Simulation summary

## Al3CuLa (space group I4mm)
r2SCAN results
formation energy per atom: -0.5 eV atom⁻¹

## Al3W4V2C3 (space group C2/c)
r2SCAN results
V-site Vzz: 1.44 ×10²¹ V/m²
η of the EFG at V: 0.03
size of the V NMR quadrupolar coupling CQ: 1.81 MHz
highest V NQR frequency: 0.387 MHz

## Ru2Y5 (space group C2/c), (110) facet, Y-terminated, with Ru beneath
r2SCAN results
surface energy σ: 1.2 J m-2

## ordered ZnSn0.5Si0.5N2 (space group Pc), Al_Si center
the study of a defect in HSE06 (with r2SCAN+rVV10's lattice and size correction) results
EC − ED (HSE06): 2.80 eV
defect acceptor charge transition level (CTL) relative to EV from the HSE06 hybrid functional: 0.42 eV
HSE06 depth of the defect's deepest level from the nearer band edge: 0.42 eV

## RuCdCsBr6 (space group C2)
r2SCAN+rVV10 results
Curie transition temperature: 4.2 K
magnetic transition temperature (MFA): 9.9 K
paramagnetic Curie–Weiss temperature: 9.9 K
magnon bandwidth: 9.8 meV

## Bi4HgPd6Sr (space group P-1)
r2SCAN results
formation energy per atom: -0.4 eV atom⁻¹

## ReMgRa2O6 (space group Fm-3m)
r2SCAN results
V/N: 14 Å^3/atom

## CaSr5O6 (space group C2/m)
r2SCAN results
Ca-site Vzz: -0.155 ×10²¹ V/m²
η of the EFG at Ca: 0.80
size of the Ca NMR quadrupolar coupling CQ: 0.153 MHz
highest Ca NQR frequency: 0.031 MHz

## film of monoclinic Ni3Sn4 (001) on cubic Mg3P2 (100)
r2SCAN+rVV10 results
remark: this method failed a lab check: work of separation
work of separation: 1.42 J m-2

## wurtzite MgTe, holes
HSE06+SOC results
maximum power factor per unit relaxation time (PF/τ) at room temperature: 7.2 ×10¹⁰ W/(m K² s)
maximum power factor per unit relaxation time (PF/τ) at 600 K: 20 ×10¹⁰ W/(m K² s)
maximum power factor per unit relaxation time (PF/τ) at 900 K: 34 ×10¹⁰ W/(m K² s)

## Sr2Bi2Te5 (space group P-3m1)
r2SCAN+rVV10 results
remark: without LO-TO splitting
ω_max(Γ): 163 cm⁻¹

## Ca4SiN4 (space group P2_1/c), Si_N center, site 4e at 0.4 0.53 0.6
r2SCAN with HSE06 band edges results
remark: further charges may be stable
zero-phonon transition energy for hole capture by the q = -1 defect: 1.82 eV
structural relaxation energy after a defect of charge -1 captures a hole: 0.56 eV
average phonon energy for hole capture in charge state -1: 52 meV
lower bound on the Huang–Rhys factor S for hole capture in charge state -1: 10.7
classical energy barrier for hole capture by multiphonon emission at charge -1: 0.72 eV
PL peak position for radiative hole capture by the -1 charge state: 1.26 eV